First-principles data

[r2SCAN meta-GGA] ordered In0.5Al0.5P (P-4m2, tetragonal): unsigned quadrupole coupling constant (QCC) of Al = 2.60 MHz, highest pure quadrupole resonance frequency of aluminum = 0.779 MHz, main component Vzz of the EFG tensor at P = -1.19 ×10²¹ V/m², asymmetry parameter of the electric field gradient at P = 0.44
[r2SCAN meta-GGA] Mg2CrIr5B2 (P4/mbm): unsigned quadrupole coupling constant (QCC) of Cr = 8.29 MHz, highest pure quadrupole resonance frequency of chromium = 4.15 MHz, main component Vzz of the EFG tensor at B = 0.27 ×10²¹ V/m², unsigned quadrupole coupling constant (QCC) of B = 0.269 MHz
[r2SCAN meta-GGA] LiBC4N4 (P-43m): unsigned quadrupole coupling constant (QCC) of N = 4.12 MHz, highest pure quadrupole resonance frequency of nitrogen = 3.09 MHz
[r2SCAN meta-GGA] CaNiGe2Si (I4mm, tetragonal): unsigned quadrupole coupling constant (QCC) of Ni = 7.46 MHz, highest pure quadrupole resonance frequency of nickel = 3.73 MHz, main component Vzz of the EFG tensor at Ge = 11.8 ×10²¹ V/m², asymmetry parameter of the electric field gradient at Ge = 0.21, unsigned quadrupole coupling constant (QCC) of Ge = 55.9 MHz, highest pure quadrupole resonance frequency of germanium = 9.28 MHz
[r2SCAN+rVV10] RbInSn2Cl6 (C2/c, monoclinic): unsigned quadrupole coupling constant (QCC) of In = 78.0 MHz, highest pure quadrupole resonance frequency of indium = 12.9 MHz, main component Vzz of the EFG tensor at Sn = -15.7 ×10²¹ V/m², asymmetry parameter of the electric field gradient at Sn = 0.14